Simulation summary

compound & symmetry & method & result \\
\hline
Pu(TeO$_3$)$_2$ & P2$_1$/c, no. 14 & r2SCAN+U & unit cell volume (36 atoms) 551.2 Å³ \\
silver thiogallate (AgGaS$_2$) & P$\bar{4}$m2, no. 115 & PBEsol & cell volume V 84.69 Å³; number of formula units Z 1 \\
TiNi$_2$Si$_2$ & I4/mmm, no. 139 & HISS & cell volume V 124.5 Å³; number of formula units Z 2 \\
CrB-type ScGa & - & PBEsol & volume of the conventional unit cell (8 atoms) 155.0 Å³; volume per atom 19.38 Å³ \\
YMg2Zn10 & Fmmm & r2SCAN & cell volume V 847.6 Å³; number of formula units Z 4; volume per atom 16.30 Å³ \\
HfZn & R$\bar{3}$m, no. 166 & r2SCAN & unit-cell volume (hexagonal axes) 1377 Å³; number of formula units Z 39 \\
Mn6Al6Si5 & I4/mmm & r2SCAN+rVV10 & cell volume 408.7 Å³; number of atoms in the cell 34 \\
MoN2 & P63/mmc & revPBE & unit cell volume (Z = 2) 57.72 Å³; volume per atom 9.620 Å³ \\
Ca$_8$Sb$_5$Te & I$\bar{4}$, no. 82 & r2SCAN+rVV10 & cell volume 838.3 Å³; number of atoms in the cell 28 \\
FeCo6Ni5 & P3m1 & EAM (force field) & volume of the conventional unit cell (12 atoms) 133.2 Å³ \\
GdO$_2$ & P4$_2$/mnm, no. 136 & SevenNet-l3i5 (machine-learned potential) & cell volume V (6 atoms) 98.18 Å³; volume per atom 16.36 Å³ \\
CaSn2N2 & R-3m & r2SCAN+rVV10 & cell volume V (hexagonal axes) 273.9 Å³; number of atoms in the cell 15 \\
wurtzite GaN & P63mc & PET-MAD-S 1.6+D3(BJ) (machine-learned potential) & unit cell volume (Z = 2) 45.08 Å³ \\
ZB indium phosphide & - & PBEsol & unit cell volume 203.1 Å³; number of atoms in the cell 8; volume per atom 25.38 Å³ \\
VFe$_3$ & P4$_2$/mnm, no. 136 & r2SCAN & unit-cell volume (Z = 4) 193.4 Å³; volume per atom 12.09 Å³ \\
KTeO$_3$ & I4, no. 79 & r2SCAN & cell volume (Z = 4) 314.8 Å³ \\
ordered Sr$_{0.5}$Ca$_{0.5}$N$_2$ & C2, no. 5 & r2SCAN & conventional cell volume 169.8 Å³; number of atoms in the cell 12 \\
ordered PbSe$_{1.5}$S$_{0.5}$ & R$\bar{3}$m, no. 166 & PET-OMat-S (machine-learned potential) & unit cell volume (hexagonal axes) 1051 Å³; number of atoms in the cell 36 \\
LaSbO4 & Cmc21 & HSE06 & conventional cell volume 325.7 Å³; number of formula units Z 4 \\
RaHf(AsO$_4$)$_2$ & C2/m, no. 12 & r2SCAN & cell volume V (24 atoms) 395.0 Å³; volume per atom 16.46 Å³ \\
Y$_2$Co$_2$Ga & C2/c, no. 15 & r2SCAN+rVV10 & conventional cell volume 362.5 Å³; number of formula units Z 4 \\
PtSbAs & P2$_1$/c, no. 14 & r2SCAN & cell volume 254.5 Å³; number of formula units Z 4; volume per atom 21.21 Å³ \\
ZrAuGa & F$\bar{4}$3m, no. 216 & r2SCAN & cell volume V (Z = 4) 245.8 Å³ \\
Ca9SnGe2O3 & P-3m1 & SevenNet-l3i5 (machine-learned potential) & volume of the conventional unit cell 327.1 Å³; number of atoms in the cell 15; volume per atom 21.80 Å³ \\